formula & space group & functional & result \\
\hline
CsAlThTe$_4$ & P2$_1$/m & r²SCAN+rVV10 & energy above the hull (EAH) 17 meV/atom; cohesive energy (E$_{coh}$) 4.15 eV/atom; ρ 5.67 g/cc; heat of formation with spin-orbit effects included -1.157 eV/atom \\
BaZnO2 & Cmcm & DFT (r2SCAN) & energy above the hull (EAH) 6 meV/atom; cohesive energy (E$_{coh}$) 4.55 eV/atom; ρ 6.29 g/cc \\
KNa$_2$AgO$_2$ & Pnnm & DFT (r2SCAN) & energy above the hull (EAH) 8 meV/atom; cohesive energy (E$_{coh}$) 3.05 eV/atom; ρ 3.47 g/cc \\
ZnMo$_2$O$_7$ & P2$_1$ & DFT (r2SCAN) & energy above the hull (EAH) 52 meV/atom; cohesive energy (E$_{coh}$) 5.23 eV/atom; ρ 3.39 g/cc \\
NaInGe$_2$Cl$_8$ & P-1 & r²SCAN+rVV10 & energy above the hull (EAH) 40 meV/atom; cohesive energy (E$_{coh}$) 3.15 eV/atom; ρ 2.99 g/cc \\
ScOF & P2$_1$/c & DFT (r2SCAN) & energy above the hull (EAH) 70 meV/atom; cohesive energy (E$_{coh}$) 6.59 eV/atom; ρ 3.60 g/cc \\
S2O6I2F2 & P212121 & r²SCAN+rVV10 & energy above the hull (EAH) 0.0 meV/atom; cohesive energy (E$_{coh}$) 3.50 eV/atom; ρ 3.56 g/cc; heat of formation with spin-orbit effects included -1.171 eV/atom \\
KHIBr & Pm & r²SCAN+rVV10 & energy above the hull (EAH) 65 meV/atom; cohesive energy (E$_{coh}$) 2.49 eV/atom; ρ 2.80 g/cc; heat of formation with spin-orbit effects included -0.929 eV/atom \\